When Cd2Ba2Se3SO16 (P1, no. 1) is calculated with GGA-PBEsol, the unit-cell volume (Z = 1) is 341.5 Å³.
When Ir2LaP2 (C2, no. 5) is calculated with GGA-PBE, the unit-cell volume (Z = 6) is 566.4 Å³.
We ran r2SCAN+rVV10 on Ca3CuN2O (P4/mmm) and found that its unit-cell volume is 103.0 Å³ and its number of atoms in the cell is 7.
When Ca2RhCuGa (Imm2) is calculated with r2SCAN meta-GGA, the unit-cell volume (10 atoms) is 205.2 Å³.
When InBAsSb (Pmm2, no. 25) is calculated with GGA-PBEsol, the unit-cell volume (Z = 1) is 90.61 Å³ and the volume per atom is 22.65 Å³.
When WLuN3 (Ama2, no. 40) is calculated with GGA-PBEsol, the unit-cell volume (20 atoms) is 279.8 Å³.
We ran GGA-PBEsol on ordered CdS0.5Se0.5 (R-3m, no. 166) and found that its unit-cell volume (hexagonal axes, 12 atoms) is 250.5 Å³ and its volume per atom is 20.87 Å³.
When Ge2C (I-4m2, no. 119) is calculated with WC, the unit-cell volume (Z = 4) is 181.4 Å³ and the volume per atom is 15.11 Å³.
When Ti3C (Cmcm, no. 63) is calculated with PET-OMat-S (machine-learned potential), the unit-cell volume (16 atoms) is 213.7 Å³.
When Ti2Hf5B2 (Cmc2_1, no. 36) is calculated with r2SCAN meta-GGA, the unit-cell volume (36 atoms) is 613.4 Å³.
We ran MACE-MPA-0 (machine-learned potential) on Ni4CoLa (Cmmm, no. 65) and found that its unit-cell volume is 173.2 Å³ and its number of formula units Z is 2.
When Sn8Te5S3 (Cm) is calculated with r2SCAN+rVV10, the unit-cell volume is 956.6 Å³ and the number of formula units Z is 2.
We ran rev-vdW-DF2 on Ti2HfScSb2 (I4mm, no. 107) and found that its unit-cell volume is 243.3 Å³, its number of formula units Z is 2 and its volume per atom is 20.28 Å³.
When AlBa2 (C2/m, no. 12) is calculated with r2SCAN+rVV10, the unit-cell volume is 563.4 Å³ and the number of formula units Z is 4.
When HgPb2H6 (I4/mmm, no. 139) is calculated with r2SCAN meta-GGA, the unit-cell volume is 226.1 Å³, the number of atoms in the cell is 18 and the volume per atom is 12.56 Å³.
When Th5CdAs2Se2 (R-3m) is calculated with r2SCAN+rVV10, the unit-cell volume (hexagonal axes, Z = 3) is 825.6 Å³.